crystal	symmetry	theory	result
As₂BaCd₂	I4/mmm	r2SCAN meta-GGA	unit cell volume 266.1 Å³; number of formula units Z 2
HgZn3S4	Amm2	Stillinger-Weber (force field)	unit cell volume 338.9 Å³; number of formula units Z 2
S₆SnTaTi	P3m1	optB88-vdW	unit cell volume 188.0 Å³; number of atoms in the cell 9
B₂Fe₅Ge	I4/mcm	r2SCAN meta-GGA	unit cell volume (Z = 4) 328.3 Å³
Sb₂Se₄SnTe	P1	SevenNet-l3i5+D3(BJ) (machine-learned potential)	unit cell volume 253.5 Å³; number of formula units Z 1; volume per atom 31.69 Å³
Hf₂O₈SiTi	I4̄	r2SCAN meta-GGA	unit cell volume (Z = 2) 244.3 Å³; volume per atom 10.18 Å³
AsBe₂CaP	I4mm	PET-OMAD-S (machine-learned potential)	unit cell volume 160.5 Å³; number of atoms in the cell 10
Ag₂GaInTe₄	I4̄	GGA-PBEsol	unit cell volume 502.3 Å³; number of formula units Z 2; volume per atom 31.39 Å³
Rh₇Sn₂Sr₃	R3̄m	r2SCAN meta-GGA	unit cell volume (hexagonal axes) 704.9 Å³; number of formula units Z 3; volume per atom 19.58 Å³
Ru₃W	P6̄m2	r2SCAN meta-GGA	unit cell volume (4 atoms) 56.52 Å³
HfSiO4	I41/amd	MACE-MPA-0 (machine-learned potential)	unit cell volume (24 atoms) 264.1 Å³; volume per atom 11.00 Å³
ilmenite CdO₃Sn	-	MACE-MPA-0 (machine-learned potential)	unit cell volume (hexagonal axes, 30 atoms) 405.8 Å³
LiNi₂Sc₄Zn	P4/mmm	r2SCAN meta-GGA	unit cell volume (8 atoms) 139.1 Å³
Ba4PbBr10	I4/m	HSE06 hybrid DFT	unit cell volume 1120 Å³; number of atoms in the cell 30
HfTa₂W₈	C2/m	HISS	unit cell volume (22 atoms) 361.7 Å³
S₂Se₄TaTi₂	P3m1	r2SCAN+D3(BJ)	unit cell volume (Z = 1) 195.6 Å³
Fe₆NiPt	P4/mmm	r2SCAN meta-GGA	unit cell volume (8 atoms) 98.34 Å³; volume per atom 12.29 Å³
F₂OV	P1	r2SCAN+U	unit cell volume (Z = 6) 298.8 Å³
rock-salt SrTe	Fm-3m	MACE-MPA-0+D3(BJ) (machine-learned potential)	unit cell volume (Z = 4) 290.3 Å³; volume per atom 36.29 Å³
WC-type NbN	P-6m2	HSE06 hybrid DFT	unit cell volume (Z = 1) 21.32 Å³
NbSi2	Cmcm	r2SCAN meta-GGA	unit cell volume 180.2 Å³; number of atoms in the cell 12
Br₆CdHf	R3	DFT-LDA	unit cell volume (hexagonal axes) 672.3 Å³; number of atoms in the cell 24
Heusler MnPd₂Sb	-	GGA-PBE	unit cell volume (Z = 4) 271.1 Å³
CN₂Zr₃	P3̄m1	MACE-MPA-0 (machine-learned potential)	unit cell volume 149.9 Å³; number of formula units Z 2
γ-HZr	-	rev-vdW-DF2	unit cell volume 52.23 Å³; number of formula units Z 2; volume per atom 13.06 Å³
IrSiV	F4̄3m	PET-OMat-S (machine-learned potential)	unit cell volume 190.1 Å³; number of formula units Z 4; volume per atom 15.84 Å³
Mo4Ir3Pt	Cmm2	GGA-PBEsol	unit cell volume (16 atoms) 233.5 Å³
KLaZr2O6	P4/mmm	GGA-PBE	unit cell volume 143.4 Å³; number of atoms in the cell 10
Sn7C	Pmm2	DFT-LDA	unit cell volume 220.9 Å³; number of atoms in the cell 8
ZnO	P42/mnm	MACE-MPA-0+D3(BJ) (machine-learned potential)	unit cell volume 101.8 Å³; number of atoms in the cell 8
HgKPuSe₃	Cmcm	r2SCAN+rVV10	unit cell volume (Z = 4) 691.4 Å³
As₄BrKO₆	P6/mmm	r2SCAN+rVV10	unit cell volume (Z = 1) 210.4 Å³; volume per atom 17.53 Å³